First-principles data

## monoclinic C18H10Cl2Sb2 in P2_1/c
DFT (LDA) results
remark: doubtful: it includes the strain energy of another functional's geometry
formation energy from the elements: 0.21 eV per atom

## monoclinic Pb3BiV3O12 in Cc
DFT-PBEsol results
formation energy from the elements: -1.97 eV per atom

## orthorhombic LaMnSi2 in Cmcm
revTPSS results
formation energy from the elements: -0.69 eV per atom

## rhombohedral GaBiC in R-3m
SevenNet-0 (machine-learned potential) results
remark: doubtful: it includes the strain energy of another functional's geometry
formation energy from the elements: 0.73 eV per atom

## double perovskite Ba2MgMoO6
r2SCAN+U results
formation energy from the elements: -2.87 eV per atom

## triclinic MgGeS3 in P-1, ISPIN = 1
r2SCAN+rVV10 results
formation energy from the elements: -0.88 eV per atom

## hexagonal MoNi2 in P6/mmm
DFT-HSE06 results
formation energy from the elements: 0.12 eV per atom

## monoclinic Sr3Cu2O4 in C2/c
DFT-r2SCAN results
formation energy from the elements: -2.14 eV per atom

## cubic CrPdAu2 in Fm-3m
DFT-r2SCAN results
formation energy from the elements: -0.11 eV per atom

## orthorhombic ordered In0.5Al3.5NP3 in Pmm2
DFT (LDA) results
remark: doubtful: it includes the strain energy of another functional's geometry
formation energy from the elements: -0.60 eV per atom

## orthorhombic Ni(IO3)2·2H2O in Pbca
r2SCAN+rVV10 results
formation energy from the elements: -0.78 eV per atom
experimental value: formation enthalpy -263.9 kcal/mol for Ni(IO3)2(H2O)2 (β, 298 K)

## orthorhombic ordered CaSe0.8S0.2 in Immm
r2SCAN+rVV10 results
formation energy from the elements: -2.36 eV per atom

## cubic HoIr2 in Fd-3m
PBE+D3 results
formation energy from the elements: -0.81 eV per atom

## trigonal ordered Mg0.25Zn0.75O in P3m1
DFT-r2SCAN results
formation energy from the elements: -1.94 eV per atom

## tetragonal ordered Mg0.25Cd0.75Te in I-42m
DFT (LDA) results
remark: doubtful: it includes the strain energy of another functional's geometry
formation energy from the elements: -0.45 eV per atom

## Hf3ZrN4 in Pm-3m
DFT-r2SCAN results
formation energy from the elements: -1.89 eV per atom

## orthorhombic BaMg2O3 in Immm
DFT-PBEsol results
formation energy from the elements: -2.67 eV per atom

## chalcopyrite LiInTe2 in I-42d
SCAN results
formation energy from the elements: -0.71 eV per atom

## monoclinic LiCa5V3O9 in Cm
DFT-HSE06 results
formation energy from the elements: -2.73 eV per atom

## monoclinic CsCeP2S6 in P2_1/c
r2SCAN+rVV10 results
formation energy from the elements: -1.18 eV per atom

## monoclinic W3Se5Te in Cm
rev-vdW-DF2 results
formation energy from the elements: -0.46 eV per atom

## LaRu2AsP in I4mm
DFT-HSE06 results
remark: doubtful: it includes the strain energy of another functional's geometry
formation energy from the elements: -1.12 eV per atom

## NdUBr6 in Amm2
r2SCAN+rVV10 results
formation energy from the elements: -1.98 eV per atom

## cubic ordered V3Sn0.5Ge0.5 in Pm-3
PET-OMat-S (machine-learned potential) results
formation energy from the elements: -0.18 eV per atom